Simulation summary

Compound	Space group	Theory	Remark	Total spin moment [μB/formula unit]
monoclinic digallium triselenide	-	r2SCAN+rVV10	-	0.00
spinel CoCr2O4	Fd-3m	r2SCAN+U	-	3.00
BaPd5Sb4	I-4, No. 82	r2SCAN	-	0.00
CsCr2P2	I4/mmm, No. 139	r2SCAN	another spin order may be lower	5.44
CaFeO(PO4)	P2_1/c, No. 14	r2SCAN	-	0.00
PrNi2Si2	I4/mmm, No. 139	r2SCAN	4f moments left out	0.00
Ca2RuZnO6	I4/m, No. 87	r2SCAN	another spin order may be lower	2.0
HfVF8	C2/c, No. 15	r2SCAN+rVV10	the magnetic order is undecided	1.0
NpS2I2	C2/m, No. 12	r2SCAN+rVV10	-	0.00
Fe2CoPtNi4	Pmm2, No. 25	optB88-vdW	another spin order may be lower	10.14
Co3NiCu3Zn	P-6m2, No. 187	LAK	another spin order may be lower	6.23
Fe2MnAl	Amm2, No. 38	r2SCAN	-	8.02
WReS2Se2	P-6m2, No. 187	PBE	another spin order may be lower	0.52
Y6C2N	C2/m, No. 12	r2SCAN+rVV10	-	0.96
MnV3O2(OH)9·H2O	P1	r2SCAN+U+rVV10	the magnetic order is undecided	9.00
CsAuBr4	P2_1/c, No. 14	r2SCAN+rVV10	-	0.00